Computed values

| crystal | symmetry | functional | Debye temperature derived from elastic moduli [K] |
|---|---|---|---|
| Au3Cu5 | Cmmm | PBEsol | 261.4 |
| orthorhombic Na5H4Cl | No. 71 | PBEsol | 427.3 |